Simulation summary

Calculations on TaIrO₄ in I4₁md with r2SCAN meta-GGA yield a total spin moment of 0.00 μB per formula unit.

Calculations on Al₂Mn₃O₆ in Cm with r2SCAN meta-GGA yield a total spin moment of 0.00 μB per formula unit.

Calculations on Al₄AuCo₃ in P3m1 with DFT-LDA (remark: another spin order may be lower) yield a total spin moment of 3.22 μB per formula unit.

With r2SCAN meta-GGA, we obtain for Sc2WC2 in C2/c a total spin moment of 0.00 μB per formula unit.